Formula, Space group, Theory, Result
tetragonal AuAgY, I4mm, r²SCAN, cell volume (6 atoms) 126.0 Å³
hexagonal Ni5Ca, P6/mmm, r²SCAN, unit cell volume 80.28 Å³; number of formula units Z 1
Cs2AgSc3F12, R-3m, r²SCAN, cell volume (hexagonal axes) 970.9 Å³; number of formula units Z 3; volume per atom 17.98 Å³
orthorhombic MoWGeSi3, Amm2, r²SCAN, unit cell volume 165.5 Å³; number of atoms in the cell 12